{"compound": "WCaO₄", "space_group": "I4₁/amd, no. 141", "method": "DFT-HSE06", "high-frequency dielectric constant ε∞": 3.00, "optical index n": 1.73, "double refraction": 0.065, "sub-bandgap reflectance": 0.072, "electronic polarizability volume [Å³ per formula unit]": 8.60, "experimental value": "WCaO4 (scheelite, I41/a): electronic permittivity = 3.75 (along c), refractive index = 1.918 (at 589 nm), size of the birefringence = 0.017 (at 589 nm)"}
{"compound": "Ga₂CuPd₄La", "space_group": "R3̄m, no. 166", "method": "DFT-r2SCAN", "per-atom electron population of the occupied Cu(3d) states": 9.8, "occupied Cu 3d band centre relative to EF [eV]": -2.61, "per-atom electron population of the occupied Ga(4s) states": 1.2, "occupied Ga 4s band centre relative to EF [eV]": -6.98, "per-atom electron population of the occupied Ga(4p) states": 2.2, "occupied Ga 4p band centre relative to EF [eV]": -3.37}
{"compound": "α-Bi₂O₃", "space_group": "P2₁/c, no. 14", "method": "DFT-HSE06", "calculated band gap [eV]": 3.31, "experimental value": "band gap = 2.85 eV (α, monoclinic)"}
{"compound": "Sn₄NiCu", "space_group": "P4/mmm, no. 123", "method": "DFT (LDA)", "formation energy per atom [eV atom⁻¹]": -0.02}
{"compound": "SrB2Se4", "space_group": "P21/c", "method": "DFT-r2SCAN", "electron DOS effective mass [mₑ]": 3.4, "conduction band effective density of states Nc at 300 K [cm⁻³]": 1.6e+20, "energy separation to the next conduction band [eV]": 0.00, "effective hole mass [mₑ]": 1.4, "DOS effective mass m*_DOS (holes) [mₑ]": 2.3, "effective valence band density of states (300 K) [cm⁻³]": 8.7e+19}
{"compound": "MoMn2C", "space_group": "Cmcm", "method": "DFT-PBEsol", "formation energy per atom [eV atom⁻¹]": -0.09}
{"compound": "CaV₂HP₃O₁₂", "space_group": "P2₁/c, no. 14", "method": "r2SCAN+U", "electron band mass [mₑ]": 9.30}
{"compound": "C₅H₈O₃", "space_group": "C2/c, no. 15", "method": "TASK", "remark": "doubtful", "hole conductivity effective mass (directional harmonic mean) [mₑ]": 3.267}
{"compound": "Rb3Rh2Br9", "space_group": "P63/mmc", "system": "at 300 K", "method": "r2SCAN+rVV10", "median mean free path of heat-carrying phonons [nm]": 6.6, "median vg (heat carriers) [km s⁻¹]": 1.3, "median phonon lifetime (heat-carrying modes) [ps]": 4.6}
{"compound": "La2Ir3PdSi4", "space_group": "P-4m2", "method": "DFT (LDA)", "calculated band gap [eV]": 0.00}
{"compound": "Mg17Al12", "space_group": "I-43m", "method": "DFT-r2SCAN", "electric field gradient (EFG) Vzz at aluminum nuclei [×10²¹ V/m²]": -0.24, "electric field gradient asymmetry η at the aluminum nucleus": 0.02, "Al quadrupolar coupling constant CQ (absolute value) [MHz]": 0.838, "highest NQR transition frequency for Al [MHz]": 0.251}
{"compound": "ZnLiFrTe₂", "space_group": "I4̄m2, no. 119", "method": "r2SCAN shifted to the HSE06 gap + SOC", "calculated offset of the absorption onset above the band gap [eV]": 0.11, "direct absorption onset at α = 10 μm⁻¹ [eV]": 3.02, "direct absorption coefficient at 589 nm [per μm]": 0.94, "theoretical maximum power conversion efficiency of a 0.5 μm thick solar cell from direct absorption [%]": 19.1}